According to DD-r²SCANH with spin-orbit coupling, Rb3Bi2Br9 (space group P1, No. 1) has a difference between the lowest direct and fundamental band gaps (E_dir − Eg) in DD-r2SCANH of 0.05 eV. According to DD-r²SCANH with spin-orbit coupling, dolomite-type BaTi(BO3)2 has a difference between the lowest direct and fundamental band gaps (E_dir − Eg) in DD-r2SCANH of 0.00 eV. According to DD-r²SCANH with spin-orbit coupling, NaLi2Sb (space group Fm-3m, No. 225) has a difference between the lowest direct and fundamental band gaps (E_dir − Eg) in DD-r2SCANH of 1.32 eV. According to DD-r²SCANH with spin-orbit coupling, Ba2TiO4 (space group I4/mmm, No. 139) has a difference between the lowest direct and fundamental band gaps (E_dir − Eg) in DD-r2SCANH of 0.13 eV. According to DD-r²SCANH with spin-orbit coupling, ZnC4O4 (space group I-4) has a difference between the lowest direct and fundamental band gaps (E_dir − Eg) in DD-r2SCANH of 0.40 eV. At the DD-r²SCANH with spin-orbit coupling level, Sr5SnBr6 (space group C2/m) shows a difference between the lowest direct and fundamental band gaps (E_dir − Eg) in DD-r2SCANH of 0.00 eV. According to DD-r²SCANH with spin-orbit coupling, Li2SiTeO6 (space group P-31c) has a difference between the lowest direct and fundamental band gaps (E_dir − Eg) in DD-r2SCANH of 0.12 eV. At the DD-r²SCANH with spin-orbit coupling level, Sr(SCN)2 (space group C2/c, No. 15) shows a difference between the lowest direct and fundamental band gaps (E_dir − Eg) in DD-r2SCANH of 0.08 eV. At the DD-r²SCANH with spin-orbit coupling level, Y2O2Te (space group I4/mmm, No. 139) shows a difference between the lowest direct and fundamental band gaps (E_dir − Eg) in DD-r2SCANH of 1.16 eV. At the DD-r²SCANH with spin-orbit coupling level, Na2AgSbS3 (space group Cm, No. 8) shows a difference between the lowest direct and fundamental band gaps (E_dir − Eg) in DD-r2SCANH of 0.00 eV. At the DD-r²SCANH with spin-orbit coupling level, Rb2Pt3Se4 (space group Fmmm) shows a difference between the lowest direct and fundamental band gaps (E_dir − Eg) in DD-r2SCANH of 0.18 eV. At the DD-r²SCANH with spin-orbit coupling level, RbNaTa2O6 (space group Pmm2, No. 25) shows a difference between the lowest direct and fundamental band gaps (E_dir − Eg) in DD-r2SCANH of 0.07 eV.